First-principles data

| Formula | Symmetry | Functional | Remark | Result |
|---|---|---|---|---|
| Fe2RuZnC | P4/mmm | DFT (r2SCAN) | - | log moment slope with log volume 1.20; hydrostatic bulk modulus 189 GPa |
| NiPt6Al | Fmmm | DFT (r2SCAN) | - | log moment slope with log volume 0.96; hydrostatic bulk modulus 242 GPa |
| SrMnCuAs2 | I-4m2 | DFT (r2SCAN) | - | log moment slope with log volume 0.28; hydrostatic bulk modulus 58.3 GPa |
| Fe2Ni2Pd3 | C2/m | DFT (r2SCAN) | - | log moment slope with log volume 0.35; hydrostatic bulk modulus 183 GPa |
| ScCoIn | Pnma | DFT (r2SCAN) | - | log moment slope with log volume 1.62; hydrostatic bulk modulus 87.9 GPa |
| Ti6Mn5Ru | Immm | DFT (r2SCAN) | - | log moment slope with log volume 4.91; hydrostatic bulk modulus 80.0 GPa |
| CaCo3Rh3As4 | P-6m2 | DFT (r2SCAN) | - | log moment slope with log volume 1.85; hydrostatic bulk modulus 159 GPa |
| FeCu5Al2 | P4/mmm | DFT (r2SCAN) | - | log moment slope with log volume 0.82; hydrostatic bulk modulus 148 GPa |
| Zr6GeTe2 | P-62m | DFT (r2SCAN) | - | log moment slope with log volume 0.84; hydrostatic bulk modulus 121 GPa |
| ScFeRh2 | Fm-3m | DFT (r2SCAN) | - | log moment slope with log volume 0.36; hydrostatic bulk modulus 175 GPa |
| Ba3Sr2Ca2 | C2/m | DFT (r2SCAN) | - | log moment slope with log volume 0.01; hydrostatic bulk modulus 11.0 GPa |
| Mn3CoP2 | Pmc21 | DFT (r2SCAN) | - | log moment slope with log volume 0.81; hydrostatic bulk modulus 164 GPa |
| Mn2Co2IrPdAl2 | P-4m2 | DFT (r2SCAN) | - | log moment slope with log volume 0.58; hydrostatic bulk modulus 180 GPa |
| V2CrIr2CuAl2 | P-4m2 | DFT (r2SCAN) | - | log moment slope with log volume 5.01; hydrostatic bulk modulus 197 GPa |
| Ba6TeS4 | Cmcm | r2SCAN+rVV10 | - | log moment slope with log volume 0.30; hydrostatic bulk modulus 36.5 GPa |
| MoMnCo2 | P4/mmm | DFT (r2SCAN) | - | log moment slope with log volume 0.44; hydrostatic bulk modulus 200 GPa |
| Er3Co2Ge4 | C2/m | DFT (r2SCAN) | 4f moments left out | log moment slope with log volume 2.14; hydrostatic bulk modulus 103 GPa |
| TiFe6Al | P4/mmm | DFT (r2SCAN) | - | log moment slope with log volume 0.75; hydrostatic bulk modulus 162 GPa |
| CrAsP | C2/m | DFT (r2SCAN) | - | log moment slope with log volume 4.09; hydrostatic bulk modulus 79.5 GPa |
| Ni2IrSn | P4/mmm | DFT (r2SCAN) | - | log moment slope with log volume 2.47; hydrostatic bulk modulus 208 GPa |
| HfTiMn4 | R3m | DFT (r2SCAN) | - | log moment slope with log volume 2.67 |
| YbMn2Si2 | I4/mmm | DFT (r2SCAN) | - | log moment slope with log volume 0.88; hydrostatic bulk modulus 78.6 GPa |
| PtAlCrO6 | P42nm | DFT (r2SCAN) | - | log moment slope with log volume 1.62; hydrostatic bulk modulus 248 GPa |
| V2Ni9Cu | P4/mmm | DFT (r2SCAN) | - | log moment slope with log volume 4.84; hydrostatic bulk modulus 228 GPa |
| Ti5Rh | P4/mmm | DFT (r2SCAN) | - | log moment slope with log volume 2.60; hydrostatic bulk modulus 127 GPa |
| La2NiO4 | P42/ncm | r2SCAN+U | - | log moment slope with log volume 0.08; hydrostatic bulk modulus 134 GPa |
| Co3ZnGa2 | P4/mmm | DFT (r2SCAN) | - | log moment slope with log volume 3.82; hydrostatic bulk modulus 152 GPa |
| V6PtGe | Pm-3 | DFT (r2SCAN) | - | log moment slope with log volume 19.0; hydrostatic bulk modulus 163 GPa |
| TiNbSb | I4/mmm | DFT (r2SCAN) | - | log moment slope with log volume 8.78; hydrostatic bulk modulus 108 GPa |
| CrRuZn | I4mm | DFT (r2SCAN) | - | log moment slope with log volume 1.32; hydrostatic bulk modulus 168 GPa |
| GdCuAs2 | P4/nmm | DFT (r2SCAN) | - | log moment slope with log volume 0.02; hydrostatic bulk modulus 94.7 GPa |
| Y12Ni6Bi | Im-3 | DFT (r2SCAN) | - | log moment slope with log volume 7.26; hydrostatic bulk modulus 58.2 GPa |